monoclinic Sn₄NbTa₃Zr₂Hf₂ (C2, #5) by PET-OMat-S (machine-learned potential) → enthalpy of formation -0.30 eV per atom
trigonal Ta₆C₅ (P3₁12, #151) by r²SCAN → elastic stiffness constant C11 512 GPa, elastic stiffness constant C12 151 GPa, elastic stiffness constant C13 178 GPa, elastic stiffness constant C33 508 GPa, elastic stiffness constant C44 209 GPa, elastic stiffness constant C15 31.2 GPa
hexagonal TaCaB₄ (P6/mmm, #191) by r²SCAN → Ca 3d contribution to N(EF) in states per eV per Ca atom 0.63, Ta 5d contribution to N(EF) in states per eV per Ta atom 0.56, B 2p contribution to N(EF) in states per eV per B atom 0.12
tetragonal ordered Sn₀.₆₂₅Ge₀.₃₇₅O (P4mm, #99), -1.2% equibiaxial strain in (001) by rev-vdW-DF2 → (001) out-of-plane strain 0.846 %
wurtz-stannite SnCdAg₂S₄ by r2SCAN+rVV10 → square root of the per-axis mean-square displacement (MSD) of Ag at 298 K 0.200 angstrom, square root of the per-axis mean-square displacement (MSD) of Cd at 298 K 0.155 angstrom, square root of the per-axis mean-square displacement (MSD) of Sn at 298 K 0.121 angstrom, square root of the per-axis mean-square displacement (MSD) of S at 298 K 0.144 angstrom
Y (R-3m) by r²SCAN → minimum Y–Y interatomic distance 3.61 angstrom
YMg2Sb2 (P-3m1) by r2SCAN+rVV10 → bare intraband plasma frequency ħω_p 3.65 eV, smallest principal value of unscreened ħω_p 0.82 eV, energy of the lowest-lying plasmon 13.86 eV, interband absorption onset energy 0.60 eV, solar absorptance αs (opaque) 60 %, daylight transmission at 10 nm thickness 40 %
Sr₀.₂₅Ca₁.₇₅SiO₄ (P2₁/c, #14), random solid solution by HSE06 → computed VBM–CBM gap 6.53 eV
Cs2Se2 (Pbam) by HSE06 → computed VBM–CBM gap 2.27 eV
GdSF (P4/nmm) by r²SCAN → isochoric specific heat capacity (298 K) 0.326 J/(g K)
In2Al (C2/c), (001) surface, 13.3 Å film by HSE06 → electronic density of states near the Fermi level (within about 0.2 eV) 0.389 states/eV per atom
orthorhombic Bi₂Pt₂Y₇ (Imm2, #44) by r²SCAN → shortest Y–Pt bond length 2.89 angstrom, shortest Y–Bi bond length 3.17 angstrom
orthorhombic neodymium orthoborate by r²SCAN → mean Nd on-site force constant 193 N/m, mean B on-site force constant 650 N/m, mean O on-site force constant 314 N/m
cubic Ir₂Lu (Fd3̄m, #227) by PBEsol + spin-orbit coupling → superconducting gap Δ 0.21 meV, relative spread of the superconducting gap 48 %, λL 110 nm, coherence length 130 nm, electronic heat capacity coefficient renormalised by electron-phonon coupling 9.2 mJ/(K² mol of formula units), DOS at EF summed over both spin channels 0.84 per eV per atom
monoclinic C₁₄H₁₂CdN₄O₅S₂ (C2/c, #15) by r2SCAN+rVV10 → shortest Cd–N bond length 2.30 angstrom
orthorhombic PtSrO₂ (Pmmm, #47) by r²SCAN → atomic volume 14.3 Å^3/atom
hexagonal NiLaP (P6₃/mmc, #194) by r²SCAN → DOS at EF 0.50 per eV per atom
F-43m InAs(110) on P42/nmc HfO2(100), fit 3 by r2SCAN+rVV10 → interfacial work of separation 0.545 J/m^2, d_min (film–substrate) 2.18 angstrom, interface dipole Δ 0.878 eV
trigonal Zr₄CSb₂P (P3̄m1, #164) by r²SCAN → ε2^inter(3 eV) 14, ε2^inter(5 eV) 8.5
triclinic YPTeSe₃ (P1̄, #2) by r2SCAN+rVV10 shifted to the HSE06 gap → computed energy difference ΔE (absorption onset minus band gap) 0.87 eV, direct absorption edge (α = 10 μm⁻¹) 2.75 eV, α_dir(589 nm) 0.96 per μm, photovoltaic efficiency limit of a 0.5 μm film from direct optical transitions 15.1 %
orthorhombic SnInBa₂Te₅ (Cmc2₁, #36) by HSE06 → computed VBM–CBM gap 0.00 eV
Fe(BF4)2 (C2/m) by r2SCAN+U+rVV10 → net magnetic moment μ 0.00 μ_B/atom
Heusler PbMnRh₂ by r²SCAN → real dielectric function ε1(633 nm) 2.5, imaginary part of the dielectric function at 633 nm 17
cubic AgZr₃ (100) surface (Pm3̄m, #221) by r2SCAN+rVV10 → surface formation energy 1.86 J/m^2
C8H12N2O2 (P21/c) by r2SCAN+rVV10 → enthalpy of formation -0.14 eV per atom
trigonal ordered Mg₀.₅Zn₀.₅O (P3m1, #156), calculated at 300 K by r²SCAN → median free path ℓ of the phonons that carry heat 85 nm, median heat-carrier speed 3.3 km/s, median lifetime of heat-carrying phonons 26 ps
monoclinic Al₄In₂N₃P₃ (Cm, #8) by PBE0 → computed VBM–CBM gap 1.68 eV
orthorhombic Sr₃AsN (Pnma, #62) by r2SCAN+rVV10 and r2SCAN → dimensionless Fröhlich coupling strength for electrons 1.44, electron polaron binding energy 51 meV, electron polaron mass 0.64 m0, hole Fröhlich coupling constant 1.77, stabilisation energy of the hole polaron 63 meV, polaron effective mass mp* (holes) 1.1 m0
La4SnSb2 (I-42d) by r2SCAN+rVV10 → Vzz at the La nucleus -5.64 ×10²¹ V/m², lanthanum electric field gradient (EFG) asymmetry parameter 0.31, absolute value of the nuclear quadrupole coupling constant of lanthanum 28.1 MHz, maximum lanthanum nuclear quadrupole resonance (NQR) frequency 5.96 MHz, Vzz at the Sn nucleus 3.56 ×10²¹ V/m², tin electric field gradient (EFG) asymmetry parameter 0.00
tetragonal ZnAuMg₆ (I4/mmm, #139) by r²SCAN → atomic volume 19.9 Å^3/atom
tetragonal ordered YIn₀.₅Ga₀.₅ (P4/mmm, #123) by r²SCAN → Vzz at the Ga nucleus -5.71 ×10²¹ V/m², gallium electric field gradient (EFG) asymmetry parameter 0.00, absolute value of the nuclear quadrupole coupling constant of gallium 23.6 MHz, maximum gallium nuclear quadrupole resonance (NQR) frequency 11.8 MHz
rhombohedral Ti₄CO₂ (R3̄m, #166) by r2SCAN+rVV10 → ρ 5.15 g/cc, energy above the convex hull of competing phases 27 meV per atom, cohesive energy (E_coh) 6.73 eV per atom, total density of states (TDOS) at EF 0.41 per eV per atom